Calculated properties

Compound & Functional & Remark & Result \\
\hline
amorphous Y63Sc21Zr9Hf7 oxide & r2SCAN+rVV10 & a learned potential made the glass & harmonic heat capacity (500 K) 0.527 J/(g K); harmonic heat capacity (600 K) 0.541 J/(g K) \\
amorphous Si$_{0.59}$Al$_{0.24}$Ba$_{0.17}$O$_{1.71}$ & r2SCAN+rVV10 & a learned potential made the glass & harmonic heat capacity (500 K) 0.747 J/(g K); harmonic heat capacity (600 K) 0.790 J/(g K) \\
amorphous Si67H33 at 2.074 g/cm³ & r2SCAN+rVV10 & a learned potential made the glass & harmonic heat capacity (500 K) 1.03 J/(g K); harmonic heat capacity (600 K) 1.08 J/(g K) \\
amorphous In76Zn24 oxide & r2SCAN+rVV10 & a learned potential made the glass & harmonic heat capacity (100 K) 0.176 J/(g K); harmonic heat capacity (150 K) 0.253 J/(g K); harmonic heat capacity (200 K) 0.311 J/(g K); harmonic heat capacity (250 K) 0.352 J/(g K); harmonic heat capacity (300 K) 0.381 J/(g K); harmonic heat capacity (400 K) 0.416 J/(g K) \\